DFT results

According to DFT-r2SCAN, BaMg2AgAu (space group I4mm) has a distance to the convex hull of 20 meV atom⁻¹, an E_coh of 2.78 eV/atom, a DOS at EF of 0.45 per eV per atom, a Sommerfeld parameter γ from the bare DOS at EF of 5.35 mJ/(mol K²), a ρ of 6.30 g/cc and an energy of formation including the spin-orbit interaction of -0.438 eV/atom. According to DFT-r2SCAN, triclinic Cu8MnZn2 (space group P-1, No. 2) has a distance to the convex hull of 19 meV atom⁻¹, an E_coh of 3.45 eV/atom, a DOS at EF of 0.27 per eV per atom, a Sommerfeld parameter γ from the bare DOS at EF of 7.0 mJ/(mol K²) and a ρ of 8.67 g/cc. At the DFT-r2SCAN level, ZrTi5Sn3 (space group P63/mcm) shows a distance to the convex hull of 34 meV atom⁻¹, an E_coh of 4.73 eV/atom, a DOS at EF of 0.10 per eV per atom, a Sommerfeld parameter γ from the bare DOS at EF of 2.07 mJ/(mol K²), a ρ of 6.70 g/cc and an energy of formation including the spin-orbit interaction of -0.406 eV/atom. At the DFT-r2SCAN level, La2Pd3AlGe4 (space group P-4m2) shows a distance to the convex hull of 50 meV atom⁻¹, an E_coh of 4.77 eV/atom, a DOS at EF of 0.36 per eV per atom, a Sommerfeld parameter γ from the bare DOS at EF of 8.4 mJ/(mol K²) and a ρ of 7.74 g/cc.